Compound  Symmetry  Theory  States at the Fermi level [per eV per atom]
monoclinic Y4SiSbSe2  P2/m, #10  r2SCAN+rVV10  0.23
orthorhombic LaPtAl4  Cmcm, #63  r2SCAN meta-GGA  0.33